Computed values

Formula, Space group, Method, Reflectance (450 nm) [%], Reflectance (550 nm) [%], Reflectance (633 nm) [%], Reflectance (650 nm) [%]
Ti₂CoCu, P4/mmm, r2SCAN, 47, 42, 42, 42
Pd₅PtAu₂, Pbam, r2SCAN, 63, 66, 70, 71
La₂Rh₃, Fdd2, r2SCAN, 56, 57, 57, 58
Ca₂MgGa₃, Cm, r2SCAN, 59, 60, 60, 59
La₂MgPt₃Al₄, P-4m2, r2SCAN, 50, 52, 56, 57
Sc₂Cu₂Sb, P4/mbm, r2SCAN, 49, 50, 55, 55
Rh₄Ir₅Pt, C2/m, r2SCAN, 76, 78, 78, 79
Ni₂GaGe₃, C222₁, r2SCAN, 58, 55, 57, 58
Ti₃MoAl, Cmcm, r2SCAN, 52, 58, 60, 61
V₃Ru₄Si, R-3m, r2SCAN, 60, 61, 62, 61
La3Zn3In2, Cmcm, r2SCAN, 56, 56, 57, 57
MgAu5, C2/m, r2SCAN, 48, 66, 81, 82
Hf₂NiCu₃, P4mm, r2SCAN, 49, 49, 47, 47
ScMgAuIn, F-43m, r2SCAN, 54, 42, 46, 47
YRuRhGa2, I-4m2, r2SCAN, 45, 55, 56, 56
Mg5In6Al, Immm, r2SCAN, 87, 86, 85, 85
La₂IrPd₃Si₄, P-4m2, r2SCAN, 46, 46, 51, 51
Ba2Pd4GeSb3, P-4m2, r2SCAN, 23, 51, 60, 61
MgZr₃Zn₄, I4/mmm, r2SCAN, 52, 54, 54, 54
KZr₂Te₆, Amm2, r²SCAN+rVV10, 36, 32, 33, 33
Fr₂EuAgBr₆, Fm-3m, r²SCAN+rVV10, 9, 8, 8, 7
MgIrPtB, Amm2, r2SCAN, 44, 52, 57, 56
TaNiRhPd, Pmmm, r2SCAN, 63, 62, 62, 61
YCu₉In₂, R-3m, r2SCAN, 62, 65, 67, 67
Y₂CuGa₂, C2/m, r2SCAN, 41, 44, 55, 56
Sc₂MgIn₅, Amm2, r2SCAN, 56, 64, 66, 66
Nb₂NiB₂, Cmmm, r2SCAN, 50, 53, 52, 52
Mn₂VGa, Fm-3m, r2SCAN, 49, 47, 47, 49
La₂AgAl₃, P6₃/mmc, r2SCAN, 59, 63, 61, 61
LaMg₅Ir₂, Immm, r2SCAN, 51, 57, 61, 63
Sc₄Mg₅Ag₂, P2/m, r2SCAN, 55, 60, 62, 63
Sc₄Ni₂InGe₄, C2/m, r2SCAN, 46, 48, 50, 51